Formula & Space group & Case & Theory & Remark & Result \\
\hline
Sb2O3(110) slab & Pccn & terminated by Sb over O, from the bulk band edges & r²SCAN & - & surface electron affinity 2.6 eV \\
HfOI2 & R3m & at 0.5 GPa & HSE03 & - & calculated minimum direct energy gap 1.608 eV \\
GdScBr6 & C2 & - & r2SCAN+rVV10 & - & F_vib including zero-point energy at 50 K 20 meV/atom; F_vib including zero-point energy at 100 K 13 meV/atom; F_vib including zero-point energy at 200 K -17 meV/atom; F_vib including zero-point energy at 298 K -57 meV/atom; F_vib including zero-point energy at 600 K -226 meV/atom; F_vib including zero-point energy at 1000 K -509 meV/atom \\
Ni8IrS8 & Fm-3m & - & r²SCAN & - & size of the spin moment per nickel atom with spin-orbit interaction included 0.36 μB; spin contribution to the total magnetic moment with SOC 3.63 μB per formula unit \\
As2SeS2 & P2_1/c & - & r2SCAN+rVV10 & - & total magnetic moment per atom 0.0 μB per atom \\
ScRh2Si2 & I4/mmm & - & r²SCAN & - & Si–Si nearest-neighbor distance 2.34 Å; dNN(Rh–Si) 2.36 Å; dNN(Sc–Si) 3.04 Å \\
Zr6GaBi2 & P-62m & - & r²SCAN & - & absolute value of the nuclear quadrupole coupling constant of bismuth 69.4 MHz; highest-frequency Bi NQR line 11.6 MHz \\
CdCl2-type NiI2 & R-3m & at 600 K & r2SCAN+U+rVV10 & - & κ-weighted median phonon group velocity for transport along the most conductive direction 1.5 km/s; median lifetime of phonons carrying heat along the best-conducting direction 5.0 ps \\
CaScBi & P4/nmm & - & r2SCAN+rVV10 & - & bulk modulus B0 47 GPa \\
YBi7Ti6O24 & P1 & - & r²SCAN & - & formation energy -2.5 eV per atom \\
Ta6Cr7 & R-3m & - & r²SCAN & - & σ_abs/V for a small spherical nanoparticle in water at λ = 400–700 nm 8.6 μm²/μm³; σ_abs/V for a small spherical nanoparticle in water at λ = 700–1350 nm 3.1 μm²/μm³ \\
P21/m V2O5(001) on Pmn21 Ag3PS4(110) & - & - & r2SCAN+rVV10 & - & work of separation 0.257 J/m2; minimum atom–atom distance between film and substrate 2.43 Å; interface dipole Δ 1.52 eV \\
ScFe3Ge2 & P6_3/mmc & - & r²SCAN & - & dNN(Fe–Ge) 2.39 Å; Fe–Fe nearest-neighbor distance 2.48 Å; dNN(Sc–Ge) 2.83 Å \\
Ca2CuO2Cl2 & I4/mmm & at 300 K & r²SCAN & - & heat-carrier mean free path (median) 5.5 nm; median group velocity of heat-carrying phonons 3.2 km/s; median τph (heat carriers) 1.8 ps \\
TlMgMnCl5 & C2/c & - & r2SCAN+U+rVV10 & - & main component Vzz of the EFG tensor at Tl 10.6 ×10²¹ V/m²; η of the EFG at Tl 0.19; main component Vzz of the EFG tensor at Mg -1.20 ×10²¹ V/m²; η of the EFG at Mg 0.44; absolute value of the nuclear quadrupole coupling constant of magnesium 5.79 MHz; highest-frequency Mg NQR line 1.68 MHz \\
SrBiO3(11-3) slab & P2_1/c & - & r²SCAN & - & γ_surf 0.7 J/m2 \\
Rh(111)/Zr-ended SrZrO3(101) interface & - & - & r2SCAN+rVV10 & - & interfacial separation 2.12 Å \\
LiSrAlF6 (LiSAF) & - & electron transport & r2SCAN + SOC & - & (S²σ/τ)_max at T = 300 K 3.1 ×10¹⁰ W/(m K² s); (S²σ/τ)_max at T = 900 K 17 ×10¹⁰ W/(m K² s) \\
CeAgAsO & P4/nmm & - & r²SCAN & - & reflectance (λ = 450 nm) 14 %; reflectance (λ = 550 nm) 38 %; reflectance (λ = 633 nm) 57 %; reflectance (λ = 650 nm) 58 % \\
K2SrNpSe4 & P2/m & - & r2SCAN+rVV10 & - & K 3p electron count per atom (filled states) 6.0; centroid of the occupied K 3p PDOS (E_VBM = 0) -13.08 eV; Np 6d electron count per atom (filled states) 2.3; Np 5f electron count per atom (filled states) 3.9; centroid of the occupied Np 5f PDOS (E_VBM = 0) -0.68 eV; Se 4p electron count per atom (filled states) 4.9 \\
SrRh2Zn2B & P4/mmm & - & r²SCAN & - & electronic DOS at the Fermi energy 0.47 per eV per atom \\
monoclinic ZrO2 & - & Y_Zr-Y_Zr & HSE06 & the host may rearrange around Y_Zr–Y_Zr(+1) & net spin moment at charge +1 1 μB \\
PbAcAg2F8 & P-1 & - & r²SCAN & - & mean net atomic charge of Ag from Bader analysis 1.05 e; mean net atomic charge of Pb from Bader analysis 1.64 e; mean net atomic charge of Ac from Bader analysis 2.49 e; mean net atomic charge of F from Bader analysis -0.78 e \\
Zr3Si & I4/mmm & - & r²SCAN & - & hyperbolic bandwidth 0.00 eV; average interband ε₂ between 800 and 2500 nm 45 \\